First-principles data

Rb3SbH2 (P-1) by r2SCAN+rVV10 -> rubidium 4p occupation number per atom 6.0, normalized first moment of the occupied Rb 4p projected density of states about the VBM -12.03 eV, antimony 5s occupation number per atom 1.7, normalized first moment of the occupied Sb 5s projected density of states about the VBM -7.83 eV, antimony 5p occupation number per atom 4.3, normalized first moment of the occupied Sb 5p projected density of states about the VBM -0.78 eV